Computed values

C12H4Cl3O5S5 in P-1; r2SCAN+rVV10; cell volume V (Z = 2) 795.2 Å³; volume per atom 13.71 Å³
CuGaSe2 in P-4m2; HSE06; cell volume V 88.46 Å³; number of formula units Z 1
Na2B2S5 in Cmcm; PBE; conventional cell volume (36 atoms) 947.9 Å³; volume per atom 26.33 Å³
Ga2Al2P3As in P3m1; r2SCAN+rVV10; conventional cell volume 166.8 Å³; number of formula units Z 1
AgAlO2 in P4/mmm; r2SCAN+D3(BJ); cell volume 47.87 Å³; number of atoms in the cell 4
Heusler Ni2MnSn in Fm-3m; r²SCAN; cell volume 218.4 Å³; number of formula units Z 4
AgPbIrH6 in P3m1; r²SCAN; unit-cell volume (Z = 1) 102.3 Å³
cubic perovskite NaNbO3; r²SCAN; unit cell volume (Z = 1) 61.48 Å³
Cs2WBr6 in Fm-3m; r²SCAN; conventional cell volume (36 atoms) 1250 Å³
Ba2Cu2BiAs in Pmmn; PBEsol; unit cell volume (12 atoms) 325.3 Å³; volume per atom 27.11 Å³
Ti2Pt2InBi in I-42d; r²SCAN; cell volume (Z = 4) 491.9 Å³
InO in Immm; PBEsol; unit cell volume 145.4 Å³; number of formula units Z 4
Th2Fe8Co9 in R-3m; r²SCAN; conventional cell volume (hexagonal axes) 768.9 Å³; number of atoms in the cell 57
CdHg4Se4Te in I-4m2; r²SCAN; unit-cell volume 613.2 Å³; number of formula units Z 2
BaMgY2O5 in Immm; SevenNet-0 (machine-learned potential); unit-cell volume 256.0 Å³; number of atoms in the cell 18; volume per atom 14.22 Å³
Mg2GeSe4 in Pnma; PBE; volume of the conventional unit cell 690.8 Å³; number of atoms in the cell 28
CsI in Fm-3m; PBEsol; unit cell volume (Z = 4) 447.0 Å³; volume per atom 55.87 Å³
ScInO3 in R-3c; SevenNet-0 (machine-learned potential); unit cell volume (hexagonal axes) 383.1 Å³; number of formula units Z 6
Y6BeI12 in P-1; r²SCAN; volume of the conventional unit cell 755.6 Å³; number of formula units Z 1
Y2SiGeO7 in Cm; PBEsol; unit cell volume (22 atoms) 296.6 Å³; volume per atom 13.48 Å³
CuSnO2 in P4mm; rev-vdW-DF2; unit cell volume 64.07 Å³; number of formula units Z 1; volume per atom 16.02 Å³
Hf6AgSb2 in P-62m; r²SCAN; unit cell volume 192.9 Å³; number of formula units Z 1
Ni4Zn in I4/m; r²SCAN; unit cell volume 109.1 Å³; number of atoms in the cell 10
LaYSc8Ni10 in I4/mmm; PBEsol; volume of the unit cell 641.8 Å³; number of formula units Z 2